Computed values

Task: estimate the LAK result for monoclinic ZrHfSi4C6 (Cm, No. 8) (remark: doubtful: it includes the strain energy of another functional's geometry).
Answer: ΔE_mix vs. Imm2 HfSi2C3 and Imm2 ZrSi2C3 0.558 meV per atom